VCd<sub>3</sub> [I4/mmm, #139]
functional: DFT-PBEsol
unit cell volume (Z = 2): 152.8 Å³

Sr<sub>2</sub>MnO<sub>3</sub> [Immm, #71]
functional: DFT-PBE
cell volume V: 181.1 Å³
number of atoms in the cell: 12